## Cs2I4Te (space group I4/mmm, #139)
SevenNet-l3i5 (machine-learned potential) results
unit cell volume: 777.6 Å³
number of formula units Z: 2

## AlNi6Tl3Y2 (space group C2/m, #12)
PET-OMat-S (machine-learned potential) results
unit cell volume: 416.5 Å³
number of formula units Z: 2
volume per atom: 17.35 Å³

## Ca4MgO6Sr (space group C2/m, #12)
PBEsol results
unit cell volume: 323.9 Å³
number of formula units Z: 2

## C3NbTaV (space group I4mm, #107)
PBEsol results
unit cell volume: 124.3 Å³
number of atoms in the cell: 12
volume per atom: 10.36 Å³

## Al7C2GaO8 (space group Cm, #8)
SevenNet-0+D3(BJ) (machine-learned potential) results
unit cell volume (36 atoms): 453.5 Å³

## C8Fe6NbV6 (space group P6/m, #175)
PBE results
unit cell volume (Z = 1): 200.1 Å³
volume per atom: 9.530 Å³

## Y2RhPt (space group P4/mmm)
r²SCAN results
unit cell volume (4 atoms): 82.12 Å³
volume per atom: 20.53 Å³

## LiAlC (space group F-43m)
LDA results
unit cell volume (12 atoms): 112.9 Å³

## Ca3GeIn2 (space group Cmmm, #65)
HSE06 results
unit cell volume: 328.1 Å³
number of atoms in the cell: 12
volume per atom: 27.35 Å³

## Cl6CrNaRb2 (space group Fm-3m, #225)
r²SCAN+U results
unit cell volume (40 atoms): 1046 Å³

## C10H5Cl2NO2 (space group P-1, #2)
PET-OMat-S+D3(BJ) (machine-learned potential) results
unit cell volume (Z = 2): 449.5 Å³

## InGaO2 (space group R-3m)
r²SCAN+rVV10 results
unit cell volume (hexagonal axes): 150.1 Å³
number of formula units Z: 3

## O8TaVZn3 (space group Cmc2_1, #36)
r²SCAN results
unit cell volume: 604.6 Å³
number of formula units Z: 4
volume per atom: 11.63 Å³

## C2NaO6Y (space group P2, #3)
r²SCAN results
unit cell volume (20 atoms): 322.8 Å³

## C3Ge2HfSi4 (space group R3m, #160)
r²SCAN+rVV10 results
unit cell volume (hexagonal axes, 30 atoms): 418.5 Å³

## BaO6PbS (space group P312, #149)
HISS+SOC results
unit cell volume: 127.9 Å³
number of atoms in the cell: 9